DFT results

Crystal	Space group	System	Theory	Remark	Result	experiment
TaIrGe	F-43m	-	GGA-PBEsol	-	m_e* 0.27 m0	-
AgPtAsS2	#36	-	r²SCAN+SOC	The undoped crystal's own electrons and holes change the coefficient by 10 μV/K or more up to 10¹⁸ per cm³ at 300 K, up to 10¹⁹ at 600 K and up to 10²⁰ at 900 K, and the second set's often at heavier doping and lower temperature too. Those values, of which some even have their sign reversed, hang on the gap, and on giving electrons and holes the same relaxation time. r2SCAN usually makes a gap too narrow. HSE06 gives these bands a gap of 0.69 eV	300 K thermoelectric power (TEP) without doping -128 μV K⁻¹; 600 K thermoelectric power (TEP) without doping -102 μV K⁻¹; 900 K thermoelectric power (TEP) without doping -99 μV K⁻¹	-
Fdd2 Sr3P4(100) on F-43m AlSb(100)	-	-	r²SCAN+rVV10	-	closest atomic contact across the interface 2.37 angstrom; interface dipole potential -0.49 eV	-
MnFe5Rh6	#65	-	r²SCAN	-	Mn 3d partial density of states at the Fermi level per eV per Mn atom 0.18; Fe 3d partial density of states at the Fermi level per eV per Fe atom 0.94; Rh 4d partial density of states at the Fermi level per eV per Rh atom 0.19	-
RbNiPdF6	#5	-	r²SCAN+U	-	energy separation between the spin-up and spin-down valence band maxima 0.88 eV; width of the fully spin-polarized energy window above the CBM 0.52 eV	-
Hf2GeAs	R-3m	-	r²SCAN	-	EFG V_zz (Hf) 0.15 ×10²¹ V/m²; η_Q(Hf) 0.00; magnitude of e²qQ/h at the Hf site 12.6 MHz; highest pure quadrupole resonance frequency of hafnium 2.70 MHz; EFG V_zz (Ge) 0.13 ×10²¹ V/m²; η_Q(Ge) 0.00	-
Al2SiO5	Pnnm	-	GW (G₀W₀@r²SCAN)	-	computed minimum vertical gap between the valence and conduction bands 8.40 eV; QP weight at the VBM 0.82; QP weight at the CBM 0.88	band gap 9.2 eV (andalusite, 300 K, normal-incidence specular reflectance)
Na2LiBi3ZrS8	C2/m	-	PET-OMat-S (machine-learned potential)	-	shear modulus (VRH average) 24.97 GPa; VRH Young's modulus 61.27 GPa; ν_VRH 0.227; v_L (polycrystal) 3.909 km/s; transverse sound velocity v_t of the polycrystalline aggregate 2.324 km/s; elastic Debye temperature θ_D 263.4 K	-
AgVO(AsO4)	#15	-	HSE	-	clamped-ion dielectric permittivity ε(∞) 4.97; refractive index 2.23; n_max − n_min 0.476; reflectance in the transparent region below the gap 0.145; electronic polarisability 13.0 Å³ per formula unit	-
AgGa4Al3(010) surface	#12	5.8 Å slab	r²SCAN+SOC	doubtful: it includes the strain energy of another functional's geometry	γ_surf 0.65 J m⁻²	-
4H-SiC/Sc0.6Si0.4O1.7 interface	-	-	dielectric-dependent PBE0	a learned potential made the glass	computed dielectric film band gap (E_g) 7.045 eV	-
MnTeCl6	#12	-	r²SCAN+U+rVV10	-	heat of formation -0.97 eV/atom	-
Sr4(CN2)N2	#62	-	r²SCAN+SOC	The undoped crystal's own electrons and holes change the coefficient by 10 μV/K or more up to 10¹⁸ per cm³ at 900 K, and the second set's often at heavier doping and lower temperature too. Those values hang on the gap, and on giving electrons and holes the same relaxation time. r2SCAN usually makes a gap too narrow; The holes are so heavy that they may hop rather than move in bands, which the calculation assumes	900 K thermoelectric power (TEP) without doping -800 μV K⁻¹	-
Sr6SnGeNF	#216	-	HSE	-	mass per unit volume 4.492 g/cm3; average nearest-neighbor distance 2.752 angstrom; lattice parameter a 10.35 angstrom; average distance from the Ge site to its 12 nearest neighbors 3.661 angstrom	-
MoSi2C3	#119	-	r²SCAN	without LO-TO splitting	ω_max(Γ) 791 cm^-1	-
α-copper(II) orthovanadate	-	-	Boltzmann equation in r²SCAN+U	-	relative contribution of phonon coherences to the lattice thermal conductivity at 300 K (BTE, r2SCAN+U) 14.88 %; mean fractional linewidth ⟨Γ/ω⟩ at T = 300 K from the r2SCAN+U phonon Boltzmann equation 3.82 %	-